Simulation summary

compound; symmetry; system; functional; result
monoclinic Tl2MgSiSe4; Cm; -; r2SCAN+rVV10; "orientation-averaged dn/dp 92.51 10⁻³ per GPa; highest photoelastic stress coefficient 87.44 per TPa; maximum M_2 (longitudinal acoustic mode) 335.21 10⁻¹⁵ s³/kg; Brillouin figure (n⁷p²/ρv)_max 3731 10⁻⁹ m² s/kg"
tetragonal LaCeBi; I4/mmm; -; PBEsol; "common logarithm of the Kondo scale T_K in K 2.7; Ce 4f⁰ weight in the Kondo model 12 %; mean 4f hybridization function Δ(E) between E_F − 3 eV and E_F 76 meV"
orthorhombic Th2ReOs3; Amm2; -; r2SCAN; cell volume per atom 19.2 A^3/atom
trigonal HfWSi; P3m1; -; LDA; "near-Fermi-level density of states (DOS, window half-width ≈ 0.2 eV) 0.465 states/eV per atom; mean Fermi velocity ⟨v_F⟩ 3.866 10⁵ m/s"
orthorhombic V2Cr4GeSe; Pmmm; NSP calculation; PBE; "ρ_calc 7.72 g/cm3; cohesion energy 4.30 eV atom⁻¹; DOS(E_F) 0.72 per eV per atom"
cubic MgBNi3; Pm-3m; -; PET-OMAD-S (machine-learned potential); cell volume per atom 11.1 A^3/atom
trigonal KIr2O6; P-31m; -; r2SCAN; "ρ_calc 6.25 g/cm3; cohesion energy 4.56 eV atom⁻¹; DOS(E_F) 0.13 per eV per atom"
FrRaCrF5; Pmmm; -; r2SCAN+U+rVV10; "ρ_calc 6.16 g/cm3; energy relative to competing phases 127 meV/atom"
monoclinic AgZnGaS3; Cm; -; r2SCAN; computed energy gap 1.24 eV
trigonal PdAuSnSb; P3m1; -; PBEsol; "unit cell dimension a 4.216 Å; lattice constant c 5.538 Å; ρ_calc 10.59 g/cm3; average nearest-neighbor distance 2.752 Å"
rhombohedral CaTaN2; R-3m; -; a learned potential, quasi-harmonic to first order, on a structure that the potential relaxed and DFT didn't; "average linear thermal expansion coefficient at 300 K (machine-learning potential) 8.3 ×10⁻⁶ K⁻¹; average coefficient of linear thermal expansion between 300 and 1000 K from a machine-learned interatomic potential 9.6 ×10⁻⁶ K⁻¹; average Grüneisen parameter at 300 K from a machine-learning potential 1.93; thermal pressure coefficient αK_T at 300 K (MLIP) 5.21 MPa/K; linear thermal expansion coefficient along the a axis at 300 K from a machine-learning potential 8.0 ×10⁻⁶ K⁻¹; b-axis CTE at 300 K (ML potential) 8.0 ×10⁻⁶ K⁻¹"
rhombohedral Ni3CoO6; R3; -; r2SCAN+U; cell volume per atom 9.0 A^3/atom